DFT results

orthorhombic FePa2GeO8 (#65) by r2SCAN+U -> energy above hull 102 meV/atom, density 7.76 g/cm³, formation energy with spin-orbit coupling -2.964 eV/atom
Li3NpS4 (P2/c) by r2SCAN -> energy above hull 42 meV/atom, cohesive energy 4.14 eV/atom, density 4.24 g/cm³, formation energy with spin-orbit coupling -1.542 eV/atom
triclinic C24H12B2N4S4 (#2) by r2SCAN+rVV10 -> energy above hull 362 meV/atom, cohesive energy 5.47 eV/atom, density 1.52 g/cm³
rhombohedral Rb3Tl3CaCl8 (#166) by r2SCAN+rVV10 -> energy above hull 42 meV/atom, cohesive energy 3.42 eV/atom, density 3.77 g/cm³, formation energy with spin-orbit coupling -1.902 eV/atom
Rb6I3BrCl2 (C2/m) by r2SCAN+rVV10 -> energy above hull 14 meV/atom, cohesive energy 3.05 eV/atom, density 3.42 g/cm³, formation energy with spin-orbit coupling -1.925 eV/atom
monoclinic DyHoTm2N4 (#10) by r2SCAN (remark: 4f levels left out) -> energy above hull 5 meV/atom, density 10.65 g/cm³
orthorhombic ordered Sr0.625Ca0.375 (#65) by r2SCAN -> energy above hull 28 meV/atom, cohesive energy 1.88 eV/atom, density 2.26 g/cm³
SrCu(OH)4·H2O (P2/c) by r2SCAN -> energy above hull 8 meV/atom, cohesive energy 3.98 eV/atom, density 3.13 g/cm³
monoclinic PNH2F2 (#14) by r2SCAN+rVV10 -> energy above hull 130 meV/atom, cohesive energy 3.79 eV/atom, density 2.09 g/cm³
tetragonal RbK4Np3O12 (#139) by r2SCAN+U -> energy above hull 38 meV/atom, density 5.63 g/cm³
tetragonal Ca3CdS4 (#123) by r2SCAN -> energy above hull 34 meV/atom, cohesive energy 4.41 eV/atom, density 3.34 g/cm³
tetragonal MgFeTiO4 (#91) by r2SCAN+U -> energy above hull 4 meV/atom, density 4.17 g/cm³